DFT results

Task: estimate the r²SCAN result for tetragonal titanium vanadium germanide TiVGe [I4/mmm].
Answer: unit-cell volume (Z = 4) 179.7 Å³ and volume per atom 14.97 Å³